Calculated properties

compound, space group, theory, result
Ti2Al5, C2/m, r2SCAN, unit cell volume 228.2 Å³; number of formula units Z 2
ZrMoSe2Te2, P3m1, SCAN+rVV10, unit cell volume (Z = 1) 149.8 Å³; volume per atom 24.96 Å³
KLi7O4, P-43m, PBE+D3(BJ), cell volume (12 atoms) 118.0 Å³
Bi2InSe4, #166, r2SCAN+D4+SOC, unit cell volume (hexagonal axes) 585.1 Å³; number of formula units Z 3; volume per atom 27.86 Å³
Ni5Ag3, Pmm2, MACE-MPA-0 (machine-learned potential), cell volume V (8 atoms) 108.6 Å³
CdZn3Li4As4, #215, PBE, conventional cell volume 223.0 Å³; number of formula units Z 1
SnCuPd2, #69, HSE06, unit cell volume (16 atoms) 246.6 Å³; volume per atom 15.41 Å³
CuZrSiP, #129, PBEsol, volume of the conventional unit cell 118.7 Å³; number of formula units Z 2; volume per atom 14.83 Å³
Mo2Ta, #63, r2SCAN, unit-cell volume 195.8 Å³; number of formula units Z 4
K2SCl6, #12, HISS, conventional cell volume (18 atoms) 468.5 Å³
AgMo5, #10, MACE-MPA-0 (machine-learned potential), cell volume 96.27 Å³; number of formula units Z 1
Cd4AsSe2I, #40, HSE06, unit cell volume 1005 Å³; number of formula units Z 4; volume per atom 31.40 Å³
LiAlSe2 (lithium aluminum selenide), #160, PBE, "unit cell volume (hexagonal axes, 12 atoms) 285.1 Å³"
SnInNi3S2, #166, PET-MAD-S 1.6 (machine-learned potential), "cell volume V (hexagonal axes, 21 atoms) 338.7 Å³"
SrAu5In, I-4m2, r2SCAN, unit cell volume (Z = 2) 290.6 Å³
LaIr2Au3, P6/mmm, r2SCAN, unit cell volume (Z = 1) 117.3 Å³